Compound  Space group  System  Functional  Remark  Result
HfMg₂GeSe₆  #146  -  DFT-LDA  -  DOS within ~0.2 eV of E_F 0.146 states/eV per atom
Co₃AlRu₃  #160  -3.6% axial strain in the [0001] direction  BEEF-vdW  not the ground state  DOS within ~0.2 eV of E_F 1.291 states/eV per atom; spin polarization around the Fermi energy -19.15 %; maximum local spin moment 1.563 Bohr magnetons
OsO₂Cl₂  #139  2D sheet, 3-layer slab  r2SCAN+D3(BJ)-ATM  doubtful  DOS within ~0.2 eV of E_F 0.580 states/eV per atom; spin polarization around the Fermi energy -44.32 %; maximum local spin moment 0.425 Bohr magnetons
Ga₂Cu₂Dy  #139  same cell size and shape as DyCu₂Si₂  BEEF-vdW  doubtful  DOS within ~0.2 eV of E_F 1.666 states/eV per atom
NiTa₃W₂  #123  -  r2SCAN meta-GGA  -  DOS within ~0.2 eV of E_F 0.888 states/eV per atom
GaPtBa  #129  -  HSE12s  -  DOS within ~0.2 eV of E_F 0.484 states/eV per atom
B19 PdTi  -  +2.4% (100) biaxial strain  DFT (PBEsol)  -  DOS within ~0.2 eV of E_F 1.226 states/eV per atom; avg. Fermi velocity v_F 2.738 10⁵ m/s; energy difference ΔE with respect to the unstrained lattice 11.62 meV atom⁻¹; average of the two in-plane principal stresses (tension taken as positive) 5.336 GPa
BiIn₂Cu₆Sb  #187  -  DFT (PBEsol)  -  DOS within ~0.2 eV of E_F 0.421 states/eV per atom
Ni₂ZrSc₃  #123  same cell size and shape as Sc₃ZrPd₂  SOGGA11  -  DOS within ~0.2 eV of E_F 1.169 states/eV per atom
CuTaMg₂  #139  -  BLYP  -  DOS within ~0.2 eV of E_F 0.608 states/eV per atom
GaAlHf₆N  #216  -  MVS  -  DOS within ~0.2 eV of E_F 0.788 states/eV per atom
Ir2CuAl  P4mm  on the lattice of Ag2CuAl  r2SCAN+SOC  -  DOS within ~0.2 eV of E_F 0.810 states/eV per atom; avg. Fermi velocity v_F 3.035 10⁵ m/s